CsIn4I5 (I4/m) | DFT-r2SCAN (remark: without LO-TO splitting) | highest-frequency Γ mode without LO–TO splitting 109 cm⁻¹
Ba2MgSe5Zr (Cmc21, #36) | r2SCAN+rVV10 (remark: without LO-TO splitting) | highest-frequency Γ mode without LO–TO splitting 358 cm⁻¹
CaSc3 (P-6m2, #187) | PET-OMAD-S (machine-learned potential) (remark: without LO-TO splitting) | highest-frequency Γ mode without LO–TO splitting 202 cm⁻¹
SnHgS2 (P3m1), +1.5% uniaxial strain along [11-20], other dimensions held | DFT-r2SCAN (remark: doubtful: it relaxed to a cell whose proportions differ from the given one's by over 8%; without LO-TO splitting) | highest-frequency Γ mode without LO–TO splitting 344 cm⁻¹
Ga3GeSc4 (Pmm2, #25) | MACE-MPA-0 (machine-learned potential) (remark: without LO-TO splitting) | highest-frequency Γ mode without LO–TO splitting 226 cm⁻¹
Ti3Ge (I4/mmm) | DFT-PBEsol (remark: without LO-TO splitting) | highest-frequency Γ mode without LO–TO splitting 295 cm⁻¹
CoFe2MnPt2 (P4/mmm, #123) | PET-OMat-S (machine-learned potential) (remark: without LO-TO splitting) | highest-frequency Γ mode without LO–TO splitting 245 cm⁻¹
SrAg2PbCl6 (R-3), +1.5% uniaxial strain along [1-100] | DFT-HSE06 (remark: without LO-TO splitting) | highest-frequency Γ mode without LO–TO splitting 223 cm⁻¹
Sb2Se2Te (R3m, #160), under uniaxial strain of -1.2% in the [1-100] direction | SevenNet-l3i5+D3(BJ) (machine-learned potential) (remark: without LO-TO splitting) | highest-frequency Γ mode without LO–TO splitting 193 cm⁻¹
Cl6CsLi4Rb (C2/m, #12) | DFT-PBEsol (remark: without LO-TO splitting) | highest-frequency Γ mode without LO–TO splitting 357 cm⁻¹
AsN3Nb2Ta2 (Pmm2, #25), -1.6% (001) biaxial strain | MACE-MPA-0 (machine-learned potential) (remark: doubtful: it relaxed to a cell whose proportions differ from the given one's by over 8%; without LO-TO splitting) | highest-frequency Γ mode without LO–TO splitting 456 cm⁻¹
Ga3TiV2 (Cmmm, #65), under uniaxial strain of -2.4% in the [010] direction | PET-OMAD-S (machine-learned potential) (remark: without LO-TO splitting) | highest-frequency Γ mode without LO–TO splitting 305 cm⁻¹